Calculated properties

crystal	space group	case	theory	result
CdMg2SeS2	Cmc21, #36	Cd vacancy (V_Cd), optimal growth conditions for forming the defect	r²SCAN+rVV10 with HSE06 band edges	formation energy (E_F = E_g/2) 2.33 eV
RuCuAc2O6	I4/m, #87	-	DFT-r2SCAN	size of the spin moment per copper atom with spin-orbit interaction included 0.50 Bohr magnetons; size of the spin moment per ruthenium atom with spin-orbit interaction included 1.27 Bohr magnetons; net μ_spin (SOC) 2.99 μB per formula unit
Ga2MgAs2	R-3m, #166	-	DFT-r2SCAN	elastic constant C11 129 GPa; elastic constant C12 38.2 GPa; elastic constant C13 33.2 GPa; elastic constant C33 126 GPa; elastic constant C44 30.8 GPa; elastic constant C14 4.2 GPa
Ru2ScSi2	Pbcm, #57	-	DFT-r2SCAN	density of states at the Fermi energy 0.11 per eV per atom
SrMg2Sb2(0001)/trigonal SiO2(10-10) interface	-	-	r²SCAN+rVV10 with HSE06 band edges	VBO (SrMg2Sb2 relative to SiO2) 4.61 eV; CBO (SrMg2Sb2 relative to SiO2) -1.96 eV
Sr2NiPtIn4	Amm2	-	DFT-r2SCAN	E_f -0.60 eV per atom
BiYbBr6	R3, #146	-	r²SCAN+rVV10	mean atomic volume 33.8 Å3/atom
PdCuSe4	P2/c, #13	-	DFT-r2SCAN	mean atomic volume 20.5 Å3/atom
Y4Ga2O	I4/mmm	-	r²SCAN, harmonic	lowest zone-center optical phonon frequency from r2SCAN (imaginary modes shown as negative) 78 1/cm; highest Γ-point phonon frequency without LO-TO splitting (r2SCAN) 468 1/cm; min. cell-doubling phonon freq. (r2SCAN, imaginary as negative) -22 1/cm; r2SCAN most negative phonon frequency (0 if no imaginary modes) -22 1/cm; max. phonon freq. (r2SCAN) 509 1/cm
CaSb2O4	C2/m	holes	r²SCAN + spin-orbit coupling	(S²σ/τ)_max at room temperature 6.9 ×10¹⁰ W/(m K² s); (S²σ/τ)_max at T = 600 K 20 ×10¹⁰ W/(m K² s); (S²σ/τ)_max at T = 900 K 32 ×10¹⁰ W/(m K² s)
NbFe5	F-43m	-	DFT-r2SCAN	Nb 4d orbital occupancy per atom 4.4; Nb 4d-band center vs. E_F (occupied states) -2.84 eV; Fe 3d orbital occupancy per atom 6.7; Fe 3d-band center vs. E_F (occupied states) -2.85 eV
CoAg7F12	P-1, #2	-	r²SCAN+U	band gap pressure coefficient 30.9 meV/GPa; theoretical bandgap volume deformation potential α_V -1.40 eV; theoretical direct-gap volume deformation potential a_V -1.20 eV; d ln M/d ln V -0.24; bulk modulus B 45.5 GPa
Pd3Np	Pm-3m, #221	-	DFT-r2SCAN	density 13.2 g/cm3
ZnCu2GeTe3S	Cm, #8	-	HSE06 + spin-orbit coupling	σ/τ (undoped, best-conducting axis, 300 K) 0.00052 ×10¹⁸ per Ω m s; σ/τ (undoped, best-conducting axis, 600 K) 0.072 ×10¹⁸ per Ω m s; σ/τ (undoped, best-conducting axis, 900 K) 0.51 ×10¹⁸ per Ω m s; second-highest principal conductivity over scattering time at room temperature without doping 0.00027 ×10¹⁸ per Ω m s; second-highest principal conductivity over scattering time at 600 K without doping 0.041 ×10¹⁸ per Ω m s; second-highest principal conductivity over scattering time at 900 K without doping 0.30 ×10¹⁸ per Ω m s
Mo3Ti3Sb2	R32, #155	-	DFT-r2SCAN	interband contribution to ε_2 at 3 eV 20; interband contribution to ε_2 at 5 eV 8.4
ScZr2Rh2	Cmcm	-	DFT-r2SCAN	partial DOS of Sc 3d states at E_F per eV and Sc atom 0.43; partial DOS of Zr 4d states at E_F per eV and Zr atom 0.66; partial DOS of Rh 4d states at E_F per eV and Rh atom 0.33